First-principles data

a dielectric-dependent hybrid with spin–orbit coupling predicts that the β-Ga1.75In0.25O3/β-Ga2O3 interface, coherently strained to (010)-oriented β-Al0.75In0.25GaO3 (remark: this method failed a lab check: barrier for holes) has a VBO (β-Ga1.75In0.25O3 − β-Ga2O3) of -0.021 eV.
PBEsol+DMFT at 600 K predicts that perovskite NbCaO3 has a spectral weight on magnetic ions normalised to the total at the poorer edge of the DMFT energy gap, assigned 0 if there is no gap or a broad band sets it of 0.00 %.
SCAN0 predicts that monoclinic LaAlTe2 (lanthanum aluminum telluride) (No. 6) (under uniaxial strain of -2.4% in the [001] direction) has a calculated Eg (direct) of 1.581 eV.
DFT (r2SCAN) predicts that Mg3Pt4Si2 (C2/m) has a ρ × λ (worst axis) of 21.0 ×10⁻¹⁶ Ω m².
r²SCAN+rVV10 predicts that LiGa4AlTe8 (P-42m) has an E_hull of 19 meV per atom, a cohesive energy (E_coh) of 3.17 eV/atom, a crystallographic density Dx of 5.16 g/cm³ and a ΔEf with SOC of -0.482 eV/atom.
PBEsol+SOC predicts that MnCoNi4 (Pmmm) has a net magnetization of 0.96 μB per atom.
DFT (PBEsol) gives LuMgPO (R-3m) a lowest zone-centre optic mode frequency (negative when imaginary) of 84.66 cm^-1, a relative permittivity εr (electronic contribution, averaged over directions) of 7.078, a long-wavelength index of refraction (isotropic average) of 2.660 and a Δn (ne − no) of 0.063.
r²SCAN with HSE06 band edges predicts that F on Se's site in HgRh2Se4 (Fd-3m) (in the growth that favours it most) has an energy of formation for net charge +1 with the electron chemical potential at the VBM of 0.42 eV, an energy of formation for net charge 0 with the electron chemical potential at the VBM of 1.36 eV and an energy of formation for net charge -1 with the electron chemical potential at the VBM of 2.44 eV.
hybrid DFT (HSE06) predicts that trigonal ZnSnSSe (No. 156) has a conduction-band effective mass of 0.54 m0.
DFT (r2SCAN) gives orthorhombic intermetallic La5ScMg6 (No. 65) a partial DOS of La 5d states at EF per eV and La atom of 1.48, a partial DOS of La 4f states at EF per eV and La atom of 0.14 and a partial DOS of Sc 3d states at EF per eV and Sc atom of 1.68.
r²SCAN+rVV10 gives amorphous In94W6 oxide (remark: a learned potential made the glass) a dens. of 6.946 g/cm³, an E of 103.861 GPa, a mean cation coordination number of 5.639, an avg. bond length of 2.145 Å and an energy of formation ΔEf of -1.832 eV/atom.
r²SCAN+U gives SrZnCo2F8 (P2/m) a valence-band hole effective mass at an angle of 5° to the reciprocal axis c* of 17 m0.
DFT (r2SCAN) predicts that monoclinic intermetallic Mg2InGa3 (No. 15) has a width of the hyperbolic frequency range of 0.00 eV and an absorptive part ε2 of the interband dielectric function averaged from 800 to 2500 nm of 105.
DFT (r2SCAN) predicts that tetragonal Zr(HPO4)2 (zirconium hydrogen phosphate) (No. 110) has a calculated electronic band gap Eg in the nonpolar reference state of 3.75 eV.
DFT (r2SCAN) gives orthorhombic Cd4SeTe3 (No. 25) a lowest zone-centre optic mode frequency (negative when imaginary) of 33.60 cm^-1, a directionally averaged lattice thermal conductivity κL at 300 K of 4.394 W/m·K and a Tr(κL)/3 at 300 K with zero isotopic mass variance of 4.443 W/m·K.
hybrid DFT (HSE06) gives monoclinic InSeO3F (No. 11) a calculated E_gap of 4.41 eV.
DFT (r2SCAN) predicts that tetragonal WGe2 (tungsten digermanide) (No. 139) has a DOS within ~0.2 eV of EF of 0.209 states/eV per atom and an average vF of 4.682 10⁵ m/s.
r²SCAN+rVV10 shifted to the HSE06 gap gives C6H6ONBr (P21) a static refractive index n(0) of 1.79, a high-frequency dielectric constant ε∞ of 3.21, an index of refraction at 589 nm of 1.83, a zero-frequency electronic birefringence Δn(0) of 0.389, a Δn(589 nm) of 0.432 and a Vd of 26.
r²SCAN+rVV10 predicts that rhombohedral Ca6N2Te3 (No. 167) (temp. 300 K) has a third-order force as a percentage of the second-order force for classical thermal displacements of 16, a percentage of the inverse lifetime of heat-carrying phonons due to four-phonon collisions of 5 and a percentage contribution of tunneling to thermal conductivity of 10.
DFT (PBEsol) gives a (110)-cut slab of Fe2Ge (iron germanide) (~11 Å thick, outermost Fe replaced by Co) a net magnetization of 1.27 μB per atom.
DFT (r2SCAN) gives rhombohedral Rb2Li2PuO6 (rubidium lithium plutonium oxide) (No. 166) a calculated minimum vertical gap between the valence and conduction bands of 0.74 eV and a calculated electronic band gap Eg with SOC included of 0.43 eV.
DFT (r2SCAN) predicts that tetragonal intermetallic ScVPt6 (No. 123) has an elastic tensor component C11 of 343 GPa, an elastic tensor component C12 of 184 GPa, an elastic tensor component C13 of 183 GPa, an elastic tensor component C33 of 343 GPa, an elastic tensor component C44 of 127 GPa and an elastic tensor component C66 of 131 GPa.
DFT (r2SCAN) gives cubic SrPd3Hf4O12 (strontium palladium hafnium oxide) (No. 204) a calculated E_gap of 1.49 eV.
DFT (r2SCAN) predicts that orthorhombic intermetallic Ti4Ir3Pd (No. 51) has a DOS at the Fermi level of 0.83 per eV per atom.
DFT (r2SCAN) gives SrMgGe (Pnma) an incompressibility of 44 GPa.
r²SCAN+U gives the (001) facet of inverse spinel nickel gallate (No. 91) (half a layer of Ga termination above NiGaO4) an occupied surface-state level above the bulk VBM of 0.58 eV and an isotropic part of the surface stress tensor (positive for tension) of 0.0 N/m.
r²SCAN+U gives trigonal CsKUF6 (cesium potassium uranium fluoride) (No. 149) a U spin moment magnitude (with SOC) of 1.57 Bohr magnetons and a total ms (with SOC) of 1.90 μB per formula unit.
DFT (PBEsol) predicts that half-Heusler IrTaGe (ε_biax = +0.8% in the (110) plane) has a mean atomic volume of 17.8 A^3/atom.
DFT (r2SCAN) gives the (01-11) facet of trigonal Ni2ZnSi2 (nickel zinc silicide) (No. 164) (non-spin-polarized) a surface energy σ of 1.40 J/m2.
r²SCAN with HSE06's shift gives a-Ge29Se10Te61 (remark: a learned potential made the glass) an index of refraction at 1550 nm of 3.989.
DFT (r2SCAN) gives BaCeN2 (P63/mmc) a mean Ba Bader volume of 24.2 Å^3, a mean Ce Bader volume of 17.2 Å^3 and a mean N Bader volume of 16.2 Å^3.
HSE06 with spin–orbit coupling gives conduction electrons in rhombohedral MgSe (magnesium selenide) (No. 160) a max. power factor/τ (T = 300 K) of 1.9 ×10¹⁰ W/(m K² s), a max. power factor/τ (T = 600 K) of 5.1 ×10¹⁰ W/(m K² s) and a max. power factor/τ (T = 900 K) of 9.2 ×10¹⁰ W/(m K² s).